DFT results

rhombohedral SbAsTeSe2 (R3m), F_Se, Wyckoff site 3a, (x, y, z) = (0, 0, 0.39), atomic chemical potentials minimizing the defect formation energy by r2SCAN+rVV10 with HSE06 band edges → E_f(q = +1, E_F = E_VBM) 0.57 eV, E_f(q = 0, E_F = E_VBM) 1.06 eV, E_f(q = -1, E_F = E_VBM) 1.68 eV
AgMgVO4 (Pnma), V vacancy, in equilibrium with the phases into which the crystal would decompose by r2SCAN with HSE06 band edges (remark: further charges may be stable) → E_f(q = -4, E_F = E_VBM) 12.40 eV, E_f(q = -5, E_F = E_VBM) 15.35 eV
Pd(NO3)2 (P21/c), O vacancy, site 4e at 0.33 0.19 0.96, in equilibrium with the phases into which the crystal would decompose by r2SCAN+rVV10 with HSE06 band edges → E_f(q = 0, E_F = E_VBM) 0.74 eV, E_f(q = -1, E_F = E_VBM) 3.61 eV
rhombohedral CsTmS2 (R-3m), H_i, at the chemical potential limit most favorable to the defect by r2SCAN+rVV10 with HSE06 band edges → E_f(q = +1, E_F = E_VBM) 0.09 eV, E_f(q = -1, E_F = E_VBM) 4.07 eV
cristobalite-type BPO4, O_i, at the chemical potential limit most favorable to the defect by r2SCAN with HSE06 band edges (remark: further charges may be stable) → E_f(q = +1, E_F = E_VBM) 2.25 eV, E_f(q = 0, E_F = E_VBM) 3.93 eV, E_f(q = -1, E_F = E_VBM) 8.74 eV, E_f(q = -2, E_F = E_VBM) 14.88 eV
kesterite AgCuZnSnSe4, Al_Sn, at the chemical potential limit most favorable to the defect by r2SCAN+rVV10 with HSE06 band edges → E_f(q = 0, E_F = E_VBM) 0.72 eV, E_f(q = -1, E_F = E_VBM) 0.75 eV
triclinic Sr2BiV3O11 (P-1), Pb_Bi, at the chemical potential limit most favorable to the defect by r2SCAN with HSE06 band edges → E_f(q = -1, E_F = E_VBM) 2.53 eV
Dy(IO3)3 (P21/c), S on O's site, site 4e at 0.37 0.66 0.05, in equilibrium with the phases into which the crystal would decompose by r2SCAN with HSE06 band edges (remark: further charges may be stable) → E_f(q = +4, E_F = E_VBM) 2.43 eV, E_f(q = +3, E_F = E_VBM) 3.95 eV, E_f(q = +2, E_F = E_VBM) 5.15 eV, E_f(q = 0, E_F = E_VBM) 8.30 eV
BiSnBS4 (P21), Bi on Sn's site, in the growth that favours it most by r2SCAN+rVV10 with HSE06 band edges (remark: further charges may be stable) → E_f(q = +1, E_F = E_VBM) -0.69 eV, E_f(q = 0, E_F = E_VBM) 0.95 eV, E_f(q = -1, E_F = E_VBM) 2.39 eV
ZnInGaO4 (R3m), Al on Zn's site, in the growth that favours it most by r2SCAN with HSE06 band edges (remark: further charges may be stable) → E_f(q = +1, E_F = E_VBM) -2.79 eV
ZrO2 (Pca21), As on O's site, site 4a at 0.13 0.43 0.36, in the growth that favours it most by r2SCAN with HSE06 band edges (remark: further charges may be stable) → E_f(q = +3, E_F = E_VBM) -3.38 eV, E_f(q = +2, E_F = E_VBM) -0.65 eV, E_f(q = +1, E_F = E_VBM) 1.81 eV, E_f(q = 0, E_F = E_VBM) 4.95 eV, E_f(q = -1, E_F = E_VBM) 8.19 eV
tetragonal Zn2SnO4 (P4_122), Ho_Zn, growth environment most conducive to this defect, lattice site 4c (0.25, 0.25, 0.38) by r2SCAN with HSE06 band edges → E_f(q = +1, E_F = E_VBM) -1.82 eV, E_f(q = 0, E_F = E_VBM) 1.41 eV
trigonal ordered Mg0.125Cd0.875O (P3m1), N_O, 1b position, (x, y, z) = (1/3, 2/3, 0.89), growth chemical potentials giving the defect its lowest E_form by r2SCAN with HSE06 band edges → E_f(q = 0, E_F = E_VBM) 3.19 eV, E_f(q = -1, E_F = E_VBM) 4.71 eV
monoclinic CaAcAgTe3 (P2_1/m), Er_Ca, at the chemical potential limit most favorable to the defect by r2SCAN+rVV10 with HSE06 band edges → E_f(q = +1, E_F = E_VBM) -0.85 eV, E_f(q = 0, E_F = E_VBM) 0.60 eV
orthorhombic BaAu2P4 (Fddd), As_P, at the chemical potential limit most favorable to the defect by r2SCAN with HSE06 band edges → E_f(q = 0, E_F = E_VBM) 0.09 eV
CdZnTe2 (Cm), interstitial H, in the growth that favours it most by r2SCAN+rVV10 with HSE06 band edges → E_f(q = +1, E_F = E_VBM) 1.26 eV, E_f(q = -1, E_F = E_VBM) 2.92 eV
hexagonal HfS2 (P6_3/mmc), Li_i, at the chemical potential limit most favorable to the defect by r2SCAN+rVV10 with HSE06 band edges → E_f(q = +1, E_F = E_VBM) -1.65 eV, E_f(q = 0, E_F = E_VBM) 0.20 eV
trigonal ordered Cd0.5Zn0.5Se (P3m1), v_Zn, at the chemical potential limit most favorable to the defect by r2SCAN+rVV10 with HSE06 band edges → E_f(q = +2, E_F = E_VBM) 1.77 eV, E_f(q = +1, E_F = E_VBM) 2.49 eV, E_f(q = 0, E_F = E_VBM) 2.08 eV, E_f(q = -1, E_F = E_VBM) 2.25 eV, E_f(q = -2, E_F = E_VBM) 2.94 eV
InGa2Sb3 (Cc), Ni on Ga's site, site 4a at 0.0 0.42 -0.0, in the growth that favours it most by r2SCAN+rVV10 with HSE06 band edges → E_f(q = 0, E_F = E_VBM) 1.52 eV, E_f(q = -1, E_F = E_VBM) 1.64 eV, E_f(q = -2, E_F = E_VBM) 2.33 eV, E_f(q = -3, E_F = E_VBM) 3.48 eV
rhombohedral CdGa4As4S (R3m), Ga_Cd, at the chemical potential limit most favorable to the defect by r2SCAN with HSE06 band edges → E_f(q = +1, E_F = E_VBM) -0.35 eV, E_f(q = 0, E_F = E_VBM) 0.88 eV, E_f(q = -1, E_F = E_VBM) 2.59 eV
CaZn3O4 (Cm), Ca vacancy, in the growth that favours it most by r2SCAN with HSE06 band edges → E_f(q = -2, E_F = E_VBM) 6.65 eV
monoclinic KHfS2F (P2_1/m), S_i, at the chemical potential limit most favorable to the defect by r2SCAN with HSE06 band edges → E_f(q = +2, E_F = E_VBM) -0.02 eV, E_f(q = -1, E_F = E_VBM) 3.58 eV
hexagonal AgCuGa2O4 (P-6m2), Si_Ga, at the chemical potential limit most favorable to the defect by r2SCAN with HSE06 band edges → E_f(q = +1, E_F = E_VBM) 0.50 eV, E_f(q = 0, E_F = E_VBM) 2.08 eV
monoclinic HgCd2Se3 (Cc), Se_Cd, Wyckoff site 4a, (x, y, z) = (0.5, 0.08, 0.5), atomic chemical potentials minimizing the defect formation energy by r2SCAN+rVV10 with HSE06 band edges (remark: further charges may be stable) → E_f(q = +2, E_F = E_VBM) 0.92 eV, E_f(q = +1, E_F = E_VBM) 1.08 eV, E_f(q = 0, E_F = E_VBM) 1.51 eV
triclinic GaSe2 (P1), As_Se, Wyckoff site 1a, (x, y, z) = (0.5, 0.89, 0.24), atomic chemical potentials minimizing the defect formation energy by r2SCAN+rVV10 with HSE06 band edges → E_f(q = 0, E_F = E_VBM) 1.45 eV, E_f(q = -1, E_F = E_VBM) 1.60 eV
monoclinic BiSe2 (C2/m), H_i, at the chemical potential limit most favorable to the defect by r2SCAN+rVV10 with HSE06 band edges → E_f(q = +1, E_F = E_VBM) 0.54 eV, E_f(q = -1, E_F = E_VBM) 1.78 eV
CaBi6V4O20 (P-1), Ca vacancy, in the growth that favours it most by r2SCAN with HSE06 band edges → E_f(q = +4, E_F = E_VBM) 1.52 eV, E_f(q = +2, E_F = E_VBM) 2.21 eV, E_f(q = -2, E_F = E_VBM) 4.78 eV
Ruddlesden-Popper Sr2TiO4 (I4/mmm), Al on Ti's site, in the growth that favours it most by r2SCAN with HSE06 band edges (remark: further charges may be stable) → E_f(q = +1, E_F = E_VBM) 0.91 eV
2H-MoS2 (P63/mmc), interstitial H, in the growth that favours it most by r2SCAN+rVV10 with HSE06 band edges → E_f(q = +1, E_F = E_VBM) 1.29 eV, E_f(q = 0, E_F = E_VBM) 2.27 eV, E_f(q = -1, E_F = E_VBM) 3.42 eV
monoclinic Ba2ZnSi2O7 (C2/c), H_i, at the chemical potential limit most favorable to the defect by r2SCAN with HSE06 band edges → E_f(q = +1, E_F = E_VBM) -1.81 eV, E_f(q = -1, E_F = E_VBM) 6.10 eV
orthorhombic ordered Mg0.5Zn0.5Se (Pmc2_1), v_Mg, at the chemical potential limit most favorable to the defect by r2SCAN+rVV10 with HSE06 band edges → E_f(q = +3, E_F = E_VBM) 1.36 eV, E_f(q = +2, E_F = E_VBM) 1.11 eV, E_f(q = 0, E_F = E_VBM) 2.47 eV, E_f(q = -1, E_F = E_VBM) 3.00 eV, E_f(q = -2, E_F = E_VBM) 4.52 eV
monoclinic Cs2Pd(N3)4 (P2_1/c), v_N, 4e site (0.16, 0.68, 0.63), in equilibrium with the decomposition products of the host by r2SCAN with HSE06 band edges (remark: Its formation energy is below zero at every Fermi level, so either the crystal takes up this defect in bulk, or a competing phase that would limit it isn't listed) → E_f(q = +1, E_F = E_VBM) -2.55 eV, E_f(q = 0, E_F = E_VBM) -1.00 eV, E_f(q = -1, E_F = E_VBM) 1.70 eV